We ran r2SCAN on rhombohedral Ba6Sc2W3O18 (space group R-3m) (at 600 K) and found that its median mean free path of heat carriers is 13 nm, its thermal-conductivity-weighted median phonon group velocity is 2.6 km/s and its median heat-carrier lifetime is 4.8 ps.
When CB electrons in rhombohedral Bi2GeTe4 (space group R-3m) is calculated with r2SCAN + spin-orbit coupling (remark: The undoped crystal's own electrons and holes change the coefficient by 10 μV/K or more up to 10¹⁸ per cm³ at 300 K, up to 10¹⁹ at 600 K and up to 10²⁰ at 900 K, and the second set's often at heavier doping and lower temperature too. Those values, of which some even have their sign reversed, hang on the gap, and on giving electrons and holes the same relaxation time. r2SCAN usually makes a gap too narrow. HSE06 gives these bands a gap of 0.07 eV), the Seebeck coefficient α for a doping density of 1e+18/cm³ at 900 K is 61 μV/K, the Seebeck coefficient α for a doping density of 1e+19/cm³ at 900 K is 39 μV/K and the Seebeck coefficient α for a doping density of 1e+20/cm³ at 900 K is -103 μV/K.
When monoclinic MoReS2Te2 (space group Cm) is calculated with HSE03, the density of states N(E) averaged over approximately E_F ± 0.4 eV is 0.180 states/eV per atom.
When tetragonal Ti2RuPt (space group P4/mmm) is calculated with r2SCAN, the Bader volume averaged over Ti sites is 9.3 Å3, the Bader volume averaged over Ru sites is 19.8 Å3 and the Bader volume averaged over Pt sites is 21.6 Å3.
We ran r2SCAN+rVV10 on amorphous tantalum zirconium oxide (Ta0.54Zr0.46O2.27) (remark: a learned potential made the glass) and found that its site-averaged O Born charge is -2.54 e, its site-averaged Ta Born charge is 6.08 e and its site-averaged Zr Born charge is 5.42 e.
We ran HSE06 + spin-orbit coupling on hole carriers in laurionite-type Ba(OH)I and found that its Seebeck coefficient α for a doping density of 1e+18/cm³ at room temperature is 545 μV/K, its Seebeck coefficient α for a doping density of 1e+19/cm³ at room temperature is 351 μV/K, its Seebeck coefficient α for a doping density of 1e+20/cm³ at room temperature is 185 μV/K and its Seebeck coefficient α for a doping density of 1e+21/cm³ at room temperature is 100 μV/K.
We ran r2SCAN + spin-orbit coupling on electrons in YBi2O4Br (space group P4/mmm) and found that its Seebeck coefficient α for a doping density of 1e+18/cm³ at 900 K is -491 μV/K, its Seebeck coefficient α for a doping density of 1e+19/cm³ at 900 K is -296 μV/K and its Seebeck coefficient α for a doping density of 1e+20/cm³ at 900 K is -124 μV/K.
We ran r2SCAN on tetragonal Nd2O2Te (space group I4/mmm) and found that its ab-plane effective electron mass is 2.5 m_e and its electron effective mass along c is 10 m_e.
We ran r2SCAN on monoclinic BaP4O11 (space group P2_1/c) and found that its V/N is 17.7 Å³/atom.
When orthorhombic TaPd2 (space group Immm) (-0.75% biaxial strain in the (100) plane) is calculated with vdW-DF-cx, the density of states N(E) averaged over approximately E_F ± 0.2 eV is 0.578 states/eV per atom, the average Fermi velocity is 5.186 10⁵ m/s, the strain energy is 1.975 meV per atom and the ⟨σ_∥⟩ (tension positive) is -2.640 GPa.
We ran HSE06 on rhombohedral NdAlH6 (space group R-3m) and found that its highest spin moment of any atom is 2.843 μB.
When CuRhF6 (space group R-3) is calculated with PBEsol+SOC, the highest spin moment of any atom is 0.787 μB and the maximum on-site orbital magnetic moment (absolute value) is 0.086 μB.
When tetragonal Ni4CoAl5 (space group P4/mmm) is calculated with HSE06, the V/N is 11.6 Å³/atom.
We ran r2SCAN on the (001) surface of triclinic Er4Pt9Al24 (space group P-1) (3 Al termination above 3 Pt) and found that its work function Φ is 4.43 eV.
When rhombohedral Sr2CaAg2Al7 (space group R-3m) is calculated with r2SCAN, the perceptual lightness L* is 81, the a* value is 1, the color parameter b* is 1 and the CIELAB chroma C* is 1.
When monoclinic C12H13BrO2 (space group C2) is calculated with r2SCAN+rVV10, the average net Bader charge per C atom is 0.16 e, the average net Bader charge per H atom is 0.04 e, the average net Bader charge per O atom is -1.20 e and the average net Bader charge per Br atom is -0.10 e.